* Sn3AgTe4 in P2/c: r2SCAN+rVV10 energy above the hull (EAH) 18 meV atom⁻¹, E_coh 3.18 eV per atom, D(E_F) 0.43 per eV per atom, bare Sommerfeld coefficient 8.08 mJ/(mol K²), mass per unit volume 6.88 g/cm3, energy of formation including the spin-orbit interaction -0.218 eV per atom
* VReSe4 in Cm, at 6 GPa: PBEsol+DMFT linear specific heat coefficient γ 5.418 mJ/(mol K²)
* AgCoPO4 in P-1: r2SCAN+U vibrational contribution to the entropy at 50 K 18.2 J/(mol K), vibrational contribution to the entropy at 100 K 49.7 J/(mol K), vibrational contribution to the entropy at 200 K 107.1 J/(mol K), vibrational contribution to the entropy at 298 K 152.6 J/(mol K), vibrational contribution to the entropy at 600 K 251.3 J/(mol K), vibrational contribution to the entropy at 1000 K 333.9 J/(mol K)
* amorphous Ge44As6Te50: r2SCAN+rVV10 (remark: a learned potential made the glass) S_vib(300 K) 5.41 k_B per atom, vibrational zero-point energy 21.6 meV atom⁻¹